{"formula": "Ti₆Ge₅ (010) (Ibam)/selenium dioxide (100) (P4₂/mbc) interface", "xc": "r2SCAN+rVV10", "remark": "this method failed a lab check: work of separation", "work of separation W_sep [J/m²]": 3.13}
{"formula": "iron (110)–fluorite-structured calcium fluoride (110) interface", "xc": "r2SCAN+rVV10", "remark": "this method failed a lab check: a work of adhesion's change between two substrates", "work of separation W_sep [J/m²]": 0.630, "W_ad (capped at 2γ_metal) [J/m²]": 0.633, "wetting angle [degrees]": 141}
{"formula": "titanium nitride (001)–bixbyite-structured scandium oxide (110) interface", "xc": "r2SCAN+rVV10", "remark": "this method failed a lab check: a work of adhesion's change between two substrates", "work of separation W_sep [J/m²]": 1.60, "W_ad (capped at 2γ_metal) [J/m²]": 1.60, "wetting angle [degrees]": 95.7}
{"formula": "iron (110)–rock salt-structured hafnium nitride (110) interface", "xc": "r2SCAN+rVV10", "work of separation W_sep [J/m²]": 3.85, "W_ad (capped at 2γ_metal) [J/m²]": 3.85, "wetting angle [degrees]": 69, "interface distance d_int [angstrom]": 2.14}
{"formula": "Ti₂AlC (0001) (P6₃/mmc)/zinc gallate (111) (Fd-3m) interface", "xc": "r2SCAN+rVV10", "remark": "this method failed a lab check: work of separation", "work of separation W_sep [J/m²]": 3.54}
{"formula": "Cu₂CdSnTe₄ (001) (I-42m)/boron nitride (0001) (P6₃/mmc) interface", "xc": "r2SCAN+rVV10", "work of separation W_sep [J/m²]": 0.27, "shortest interatomic distance across the interface [angstrom]": 3.53, "interface dipole (ID) [eV]": 0.30}
{"formula": "TaIr₃ (111) (Pm-3m)/hafnium ditelluride (0001) (P-3m1) interface", "xc": "r2SCAN+rVV10", "work of separation W_sep [J/m²]": 1.09, "shortest interatomic distance across the interface [angstrom]": 2.67, "contact potential across the interface [eV]": 0.677}
{"formula": "Pnma CuSbS2(001) on Fm-3m GeTe(111)", "xc": "r2SCAN+rVV10", "work of separation W_sep [J/m²]": 0.43, "shortest interatomic distance across the interface [angstrom]": 2.86, "interface dipole (ID) [eV]": -0.14}
{"formula": "Ga₂AsP (100) (P-4m2) [zincblende (110)]/SiGe (110) (F-43m) interface", "xc": "r2SCAN+rVV10", "ideal work of separation [J/m²]": 2.56, "shortest interatomic distance across the interface [angstrom]": 2.29, "interfacial dipole step Δ_dip [eV]": -0.19}
{"formula": "zinc fluoride (110) (P4₂/mnm)/nickel chloride (0001) (R-3m) interface", "xc": "r2SCAN+rVV10", "work of separation W_sep [J/m²]": 0.228, "shortest interatomic distance across the interface [angstrom]": 3.02, "interface dipole (ID) [eV]": 0.0466}
{"formula": "silver (001)–MoSi-terminated A15-structured trimolybdenum silicide (001) interface", "xc": "r2SCAN+rVV10", "work of separation W_sep [J/m²]": 2.40, "W_ad (capped at 2γ_metal) [J/m²]": 2.40, "wetting angle [degrees]": 31, "interface distance d_int [angstrom]": 2.25}
{"formula": "magnesium aluminate (111) (Fd-3m)/lanthanum borate (011) (Pnma) interface", "xc": "r2SCAN+rVV10", "work of separation W_sep [J/m²]": 2.81, "shortest interatomic distance across the interface [angstrom]": 1.75, "interface dipole (ID) [eV]": -0.56}
{"formula": "zinc diarsenide (010) (P2₁/c)/RbDyS₂ (10-14) (R-3m) interface", "xc": "r2SCAN+rVV10", "work of separation W_sep [J/m²]": 0.33, "shortest interatomic distance across the interface [angstrom]": 3.08, "interface dipole (ID) [eV]": 0.15}
{"formula": "Pt3Sn(111) on PtCoO2(01−12) (delafossite structure)", "xc": "r2SCAN+rVV10", "work of separation W_sep [J/m²]": 1.90, "W_ad (capped at 2γ_metal) [J/m²]": 1.90, "interface distance d_int [angstrom]": 2.01}
{"formula": "barium orthovanadate (0001) (R-3m)/antimony telluride (0001) (R-3m) interface", "xc": "r2SCAN+rVV10", "work of separation W_sep [J/m²]": 0.25, "shortest interatomic distance across the interface [angstrom]": 3.50, "interface dipole (ID) [eV]": -0.46}
{"formula": "iron platinum (001) (P4/mmm)/zinc gallium selenide (100) (I-4) interface", "xc": "r2SCAN+rVV10", "remark": "this method failed a lab check: work of separation", "work of separation W_sep [J/m²]": 1.92}
{"formula": "Cmcm CaTi2O4(001) on P-4m2 Si3Ge(210) [diamond structure (310)]", "xc": "r2SCAN+rVV10", "remark": "this method failed a lab check: work of separation", "work of separation W_sep [J/m²]": 1.84}
{"formula": "P63/mmc CaIn2P2(0001) on P-3m1 La2O3(0001)", "xc": "r2SCAN+rVV10", "work of separation W_sep [J/m²]": 0.74, "shortest interatomic distance across the interface [angstrom]": 3.25, "interface dipole (ID) [eV]": 0.45}
{"formula": "InGaO₃ (10-12) (P6₃/mmc)/Na₂HgO₂ (001) (I4/mmm) interface", "xc": "r2SCAN+rVV10", "work of separation W_sep [J/m²]": 0.567, "shortest interatomic distance across the interface [angstrom]": 2.31, "interface dipole (ID) [eV]": 1.97}
{"formula": "BST50 (100) (I4mm) [perovskite (110)]/gallium nitride (110) (F-43m) interface", "xc": "r2SCAN+rVV10", "work of separation W_sep [J/m²]": 1.92, "shortest interatomic distance across the interface [angstrom]": 1.88}
{"formula": "F-43m GaN(110) on P-3m1 SrMg2Bi2(10-11)", "xc": "r2SCAN+rVV10", "work of separation W_sep [J/m²]": 1.37, "shortest interatomic distance across the interface [angstrom]": 2.04, "interface dipole (ID) [eV]": 1.07}
{"formula": "P-3m1 BaMg2As2(0001) on Fd-3m La2Hf2O7(110)", "xc": "r2SCAN+rVV10", "work of separation W_sep [J/m²]": 0.881, "shortest interatomic distance across the interface [angstrom]": 1.98, "interface dipole (ID) [eV]": 0.781}
{"formula": "TmIn₃ (100) (Pm-3m)/cesium fluoride (100) (Fm-3m) interface", "xc": "r2SCAN+rVV10", "remark": "this method failed a lab check: work of separation", "work of separation W_sep [J/m²]": 0.727}
{"formula": "Fd-3m LiZn(111) on Pca21 ZrO2(100)", "xc": "r2SCAN+rVV10", "remark": "this method failed a lab check: work of separation", "work of separation W_sep [J/m²]": 1.03}